| formula | space group | functional | mean interband ε″ (800–2500 nm) |
|---|---|---|---|
| Zr4Ni3Pt | Pmm2 | r2SCAN | 44 |
| orthorhombic TbIrGe2 | #71 | r2SCAN | 24 |
| rhombohedral V2GaN | #160 | r2SCAN | 33 |
| orthorhombic Ti2GeSi3 | #59 | r2SCAN | 26 |
| tetragonal YbNi2P2 | #139 | r2SCAN | 26 |
| SrCoZn2Ga | P4/mmm | r2SCAN | 10 |
| tetragonal Ta2RuPt | #139 | r2SCAN | 35 |
| tetragonal Ti2FeNi | #123 | r2SCAN | 21 |
| Sc2ReSi2 | P4/mbm | r2SCAN | 26 |
| hexagonal Zr3N2S | #194 | r2SCAN | 57 |
| tetragonal La5PdTe4 | #139 | r²SCAN+rVV10 | 17 |
| monoclinic Zr4BTe4 | #12 | r2SCAN | 6.7 |
| monoclinic BaAsN | #12 | r²SCAN+rVV10 | 3.7 |
| tetragonal La2Au3InAl4 | #115 | r2SCAN | 25 |
| Zr3AuN | Cmcm | r2SCAN | 30 |
| hexagonal Mg4Zn3 | #191 | r2SCAN | 73 |
| orthorhombic Ca4Ga3Ge | #25 | r2SCAN | 15 |
| MgZrGa2 | P4/mmm | r2SCAN | 17 |
| orthorhombic Pd3Cu3Au2 | #47 | r2SCAN | 24 |
| orthorhombic Sc6Ru5 | #71 | r2SCAN | 34 |
| ScNiSn2 | Cmcm | r2SCAN | 26 |
| tetragonal Hf2Cu3Au | #99 | r2SCAN | 24 |
| tetragonal BaAgSb2 | #129 | r²SCAN+rVV10 | 13 |
| tetragonal BaAg8As4 | #87 | r2SCAN | 15 |